1. Pd4Zn3Al (I4/mmm, #139): DFT-r2SCAN volume of the unit cell 223.7 Å³, number of atoms in the cell 16
2. Y2Mn3CoSi4 (P-4m2, #115): PET-OMat-S (machine-learned potential) unit cell volume 154.4 Å³, number of formula units Z 1, volume per atom 15.44 Å³